Calculated properties

Crystal & Space group & Theory & Result \\
\hline
C8H9F8N4NiP & C2/c, monoclinic & r2SCAN+rVV10 & bulk modulus 35 GPa \\
In2ZnTeSe3 & P1, triclinic & r2SCAN+rVV10 & average volume per atom 28.5 Å³ per atom \\